ZrTaNi in Fmmm
functional: r2SCAN meta-GGA
calculated energy gap including spin-orbit interaction: 0.00 eV

Na4CrIr3S8 in R-3m
functional: HSE06 hybrid DFT
calculated energy gap including spin-orbit interaction: 2.05 eV

L12 Ni3Pt in Pm-3m
functional: r2SCAN meta-GGA
calculated energy gap including spin-orbit interaction: 0.00 eV

TaPtSi in Pnma
functional: r2SCAN meta-GGA
calculated energy gap including spin-orbit interaction: 0.00 eV

SrYbCd2Bi4 in I4mm
functional: r2SCAN+rVV10
calculated energy gap including spin-orbit interaction: 0.00 eV

LaIr2B2N in I4/mmm
functional: r2SCAN meta-GGA
calculated energy gap including spin-orbit interaction: 0.00 eV

YbAuBi in P63mc
functional: HSE06 hybrid DFT
calculated energy gap including spin-orbit interaction: 0.00 eV

HfRh2Sn2 in Pmmn
functional: r2SCAN meta-GGA
calculated energy gap including spin-orbit interaction: 0.00 eV

ScHfFe4 in F-43m
functional: r2SCAN meta-GGA
calculated energy gap including spin-orbit interaction: 0.00 eV

Y5Ru2Pt in I4/mcm
functional: r2SCAN meta-GGA
calculated energy gap including spin-orbit interaction: 0.00 eV

Sr2Pd4GeBi3 in P-4m2
functional: r2SCAN meta-GGA
calculated energy gap including spin-orbit interaction: 0.00 eV

MgPt5Bi in P4/mmm
functional: r2SCAN meta-GGA
calculated energy gap including spin-orbit interaction: 0.00 eV

ZrSb in Cmcm
functional: r2SCAN meta-GGA
calculated energy gap including spin-orbit interaction: 0.00 eV

NiRh6Ir in P4/mmm
functional: r2SCAN meta-GGA
calculated energy gap including spin-orbit interaction: 0.00 eV

Hf2Mn in C2/m
functional: r2SCAN meta-GGA
calculated energy gap including spin-orbit interaction: 0.00 eV

CdTe in F-43m
functional: dielectric-dependent hybrid r2SCAN
calculated E_g^SOC: 1.64 eV
measured: band gap 1.45 eV (298 K)